* 1T-HfTe2 (P-3m1), dilute Mg solute: r²SCAN+rVV10 (remark: it replaces Hf) enthalpy of solution at saturation 0.76 eV, change in volume on solute incorporation -1.6 Å³ per solute atom
* Fe₂Zr₄N (Fd3̄m), dilute Ni impurity: r²SCAN (remark: it replaces Fe) enthalpy of solution at saturation -0.08 eV, change in volume on solute incorporation -0.3 Å³ per solute atom, impurity magnetic moment 0.2 μB
* Nb₄N₅ (I4/m), dilute Al impurity: r²SCAN (remark: it replaces Nb) enthalpy of solution at saturation 1.07 eV, change in volume on solute incorporation -3.3 Å³ per solute atom
* Sn₆Mn₆Sc (P6/mmm), dilute Cr impurity: r²SCAN (remark: it replaces Mn) enthalpy of solution at saturation 0.26 eV, change in volume on solute incorporation 2.3 Å³ per solute atom, impurity magnetic moment 3.1 μB
* GaCo₂Y₆ (Immm), dilute Cu impurity: r²SCAN (remark: it replaces Ga) enthalpy of solution at saturation -0.12 eV, change in volume on solute incorporation -3.4 Å³ per solute atom
* CoB (Pnma), dilute Si impurity: r²SCAN (remark: it replaces B) enthalpy of solution at saturation 1.77 eV, change in volume on solute incorporation 7.3 Å³ per solute atom
* FeCo3 (Fm-3m), dilute Mn solute: r²SCAN (remark: it replaces Co) enthalpy of solution at saturation -0.04 eV, change in volume on solute incorporation 2.3 Å³ per solute atom, impurity magnetic moment 3.4 μB
* Ni₂B (I4/mcm), dilute Al impurity: r²SCAN (remark: it replaces Ni) enthalpy of solution at saturation 0.32 eV, change in volume on solute incorporation 3.1 Å³ per solute atom